Computed values

DFT-HSE06 gives CuAgO in Cmcm a volume of the conventional unit cell of 173.3 Å³ and a number of atoms in the cell of 12.
r2SCAN+U predicts that Fe3(PO4)2(OH)3 in Pbcn has a unit-cell volume of 749.4 Å³ and a number of formula units Z of 4.
r2SCAN+U gives Li2FeO3 in Cmc21 a cell volume V (Z = 4) of 252.5 Å³.
r2SCAN+U gives Sr2CrO4 in Pnma a conventional cell volume of 416.9 Å³ and a number of atoms in the cell of 28.
DFT-r2SCAN gives Cs2K3NaP2 in P-6m2 a volume of the unit cell of 293.9 Å³ and a number of atoms in the cell of 8.
r2SCAN+rVV10 predicts that TiRu2O7 in C2221 has a conventional cell volume of 416.4 Å³, a number of formula units Z of 4 and a volume per atom of 10.41 Å³.
r2SCAN0 predicts that weberite-type Na2Te2O7 has a unit cell volume of 532.4 Å³ and a number of atoms in the cell of 44.
PET-OMat-S (machine-learned potential) predicts that VSnGe in P3112 has a unit cell volume (9 atoms) of 155.4 Å³.
MACE-MPA-0 (machine-learned potential) gives Ca3SrTaNbO9 in P3m1 a cell volume V (Z = 1) of 236.3 Å³.
EAM (force field) gives CuAl3 in P4/mmm a volume of the unit cell of 56.23 Å³ and a number of formula units Z of 1.
PET-OMat-S (machine-learned potential) predicts that YAl2 in I41/amd has a cell volume of 244.4 Å³ and a number of formula units Z of 4.
DFT-r2SCAN gives MgMn2O3 in C2/m a volume of the unit cell (12 atoms) of 123.5 Å³.